* TiPt2Ag (I4/mmm): r2SCAN lowest zone-center optical phonon frequency (negative if imaginary) 116.8 1/cm, phonon-limited basal-plane resistivity at 300 K 14.94 μΩ·cm, c-axis resistivity due to electron-phonon scattering at 300 K 6.567 μΩ·cm, electron-phonon coupling strength λ 0.177, electronic mean free path ℓ at 300 K 13.06 nm
* calcium tin oxide (CaSnO3) (R3c): PBEsol0 lowest zone-center optical phonon frequency (negative if imaginary) 174.1 1/cm
* ordered Ge0.5Si0.5O2 (I41md), -2% uniaxial strain along [110]: PBEsol lowest zone-center optical phonon frequency (negative if imaginary) 187.2 1/cm, directionally averaged lattice thermal conductivity κL at 300 K 31.81 W/mK, lattice thermal conductivity perpendicular to the c axis at 300 K 28.28 W/mK, lattice thermal conductivity in the c direction at 300 K 38.85 W/mK, Tr(κL)/3 at 300 K with zero isotopic mass variance 33.05 W/mK
* KIrSe2 (R-3m): BLYP lowest zone-center optical phonon frequency (negative if imaginary) 92.50 1/cm
* fluorite CaF2, +1.12% shear strain between [110] and [001]: PBEsol lowest zone-center optical phonon frequency (negative if imaginary) 243.6 1/cm, ε∞ (isotropic average) 2.324, long-wavelength index of refraction (isotropic average) 1.524; vs measured: unstrained CaF2 (Fm-3m): refractive index 1.42 (approximate, infrared); unstrained CaF2 (fluorite, Fm-3m): electronic permittivity 2.047 (80 K)
* cubic perovskite NaNbO3, at 2 GPa: WC lowest zone-center optical phonon frequency (negative if imaginary) -159.5 1/cm
* P2O2S (P-3m1): r2SCAN lowest zone-center optical phonon frequency (negative if imaginary) -97.76 1/cm
* Ga4NPAs2 (Pm): PBEsol lowest zone-center optical phonon frequency (negative if imaginary) 62.71 1/cm
* Rb4OBrI (I4mm), on the lattice of K4OBrI: r2SCAN+D3(BJ)-ATM lowest zone-center optical phonon frequency (negative if imaginary) 34.93 1/cm
* B2 NiAl, +2.25% shear strain between [001] and [110]: optB88-vdW lowest zone-center optical phonon frequency (negative if imaginary) 264.9 1/cm
* ordered Al0.25In0.75P0.75Sb0.25 (Pm), -2.4% uniaxial strain along [100]: PBEsol lowest zone-center optical phonon frequency (negative if imaginary) 42.88 1/cm
* Nb4Ir (I4/m): HISS lowest zone-center optical phonon frequency (negative if imaginary) 115.7 1/cm
* ordered Lu3Al0.5Ga0.5N (Fm-3m): r2SCAN lowest zone-center optical phonon frequency (negative if imaginary) 38.12 1/cm
* intermetallic BaMg2Zn2 (C2/m): PBEsol lowest zone-center optical phonon frequency (negative if imaginary) 75.17 1/cm, electron-phonon coupling strength λ 0.648, electronic mean free path ℓ at 300 K 4.584 nm
* ordered Ga0.75Al0.25As (Amm2): PBEsol lowest zone-center optical phonon frequency (negative if imaginary) 57.44 1/cm, directionally averaged lattice thermal conductivity κL at 300 K 28.81 W/mK, Tr(κL)/3 at 300 K with zero isotopic mass variance 29.23 W/mK
* lead zinc tin selenide (Pb2ZnSn3Se6) (C2/m): PBEsol lowest zone-center optical phonon frequency (negative if imaginary) -78.77 1/cm
* Ru2PtGa4 (I4/mmm): PBEsol lowest zone-center optical phonon frequency (negative if imaginary) 34.52 1/cm
* SiGe (P63mc): GFN1-xTB (tight binding) lowest zone-center optical phonon frequency (negative if imaginary) 42.49 1/cm
* Hf2CoN (Cmcm), -2.4% uniaxial strain along [010]: r2SCAN lowest zone-center optical phonon frequency (negative if imaginary) 34.57 1/cm
* InAl4P3As2 (Imm2), -1.2% biaxial strain in the (001) plane: GFN1-xTB (tight binding) lowest zone-center optical phonon frequency (negative if imaginary) 52.31 1/cm
* Cu2CdSnSeTe3 (Cm), +3% uniaxial strain along [010], other dimensions held: r2SCAN lowest zone-center optical phonon frequency (negative if imaginary) 46.56 1/cm
* intermetallic NbWIrCu (Pmm2): PET-OMat-S (machine-learned potential) lowest zone-center optical phonon frequency (negative if imaginary) 80.82 1/cm
* MgCd2Zn2S5 (Imm2), +1% biaxial strain in the (001) plane, other dimensions held: HSE06 lowest zone-center optical phonon frequency (negative if imaginary) 48.72 1/cm
* intermetallic YRhAl5 (P4/mmm): PBEsol lowest zone-center optical phonon frequency (negative if imaginary) 152.8 1/cm, phonon-limited basal-plane resistivity at 300 K 9.014 μΩ·cm, c-axis resistivity due to electron-phonon scattering at 300 K 17.95 μΩ·cm, electron-phonon coupling strength λ 0.238, electronic mean free path ℓ at 300 K 15.68 nm